Computed values

Calculations on the (010) facet of ordered Ba$_{0.5}$Ca$_{0.5}$Ga$_{2}$O$_{4}$ (Imm2, No. 44) (outermost layer Ga$_{2}$O$_{3}$, subsurface Ga$_{2}$O$_{3}$, from the bulk band edges) with r²SCAN yield a surface electron affinity of 3.21 eV.
With r²SCAN, we obtain for amorphous SiO$_{2}$-La$_{2}$O$_{3}$-MgO (molar ratio 84.2:5.3:10.5) (remark: a learned potential made the glass) a formation energy of -2.979 eV/atom.
Calculations on CsYTe2 (P63/mmc) with GGA-PBEsol yield a long-wavelength refractive index (mean over directions) of 2.628.
With r²SCAN, we obtain for Mn$_{2}$CoGa (P4/mmm, No. 123) a bulk modulus of 118 GPa.
With r²SCAN, we obtain for ordered Ge$_{0.5}$Si$_{0.5}$S$_{2}$ (I$\bar{4}$, No. 82) a largest Pockels coefficient of 4.34 pm/V, a largest n3r of 50.7 pm/V and a largest n3r over the permittivity along the field of 6.72 pm/V.
With optB86b-vdW, we obtain for Pd3P2S8 (P-3m1) an energy of formation of -0.32 eV/atom.
With r²SCAN, we obtain for Sc$_{11}$Ge$_{10}$ (I4/mmm, No. 139) a vibrational free energy (50 K) of 32 meV/atom, a vibrational free energy (100 K) of 29 meV/atom, a vibrational free energy (200 K) of 12 meV/atom, a vibrational free energy (298 K) of -16 meV/atom, a vibrational free energy (600 K) of -145 meV/atom and a vibrational free energy (1000 K) of -375 meV/atom.
With r²SCAN, we obtain for Mg2Al4Si5O18 (Cccm) (at 300 K) a cubic forces at classical thermal displacements percent of harmonic of 13, a four phonon percent of heat carrying phonons scattering of 8 and a tunnelling percent of conductivity of 12.